Computed values

Crystal, Functional, Remark, Thermal conductivity at 600 K from Allen-Feldman theory [W m-1 K-1]
"glassy S-Se-Ge (36 at.% Se and 14 at.% Ge, balance S)", r2SCAN+rVV10, a learned potential made the glass; this method failed its lab check; its conductivities tend to be low, 0.136
"glassy aluminum titanium magnesium oxide (Ti/(Al+Ti+Mg) = 0.19, Mg/(Al+Ti+Mg) = 0.09)", r2SCAN+rVV10, a learned potential made the glass; this method failed its lab check; its conductivities tend to be low, 1.74